AgNaK₂F₆ [Fm3̄m, #225] by r2SCAN -> asymptotic Curie temperature -40 K
Ba2MnSnO6 [Fm-3m] by r²SCAN+U -> asymptotic Curie temperature -46 K
Mg₇CuO₈ [P4/mmm, #123] by r2SCAN -> asymptotic Curie temperature 329 K
ReYSr₂O₆ double perovskite by r2SCAN -> asymptotic Curie temperature -8.0 K
IrNiBaO₆ [P312, #149] by r²SCAN+U -> asymptotic Curie temperature -54 K
CdFe₃C₄O₁₂ [P1, #1] by r²SCAN+U -> asymptotic Curie temperature -14 K
TiMgF₅ [C2/c, #15] by r²SCAN+U -> asymptotic Curie temperature -1.1 K
CsVSbI6 [P312] by r²SCAN+U+rVV10 -> asymptotic Curie temperature -2.8 K
WTiCa₂O₆ [P2₁/c, #14] by r²SCAN+U -> asymptotic Curie temperature -55 K
GaCrTeO6 [P42nm] by r²SCAN+U -> asymptotic Curie temperature -12 K
FeRaIO₆ [P312, #149] by r2SCAN -> asymptotic Curie temperature -59 K
Cs6Fe2O5 [Cm] by r2SCAN -> asymptotic Curie temperature -355 K
glaserite-type Ru₂NaRb₃O₈ by r2SCAN -> asymptotic Curie temperature -30 K
Co₃(BO₃)₂ (cobalt(II) orthoborate) [P2₁2₁2, #18] by r²SCAN+U -> asymptotic Curie temperature -23 K [experiment: Co3(BO3)2 (kotoite, Pnnm): Curie-Weiss temperature -63 K (polycrystal, magnetic susceptibility)]
CoK₂O₂ [P2₁/c, #14] by r2SCAN -> asymptotic Curie temperature -387 K
Gd₂Si₂O₇ (gadolinium disilicate) [C2/m, #12] by r2SCAN -> asymptotic Curie temperature -10 K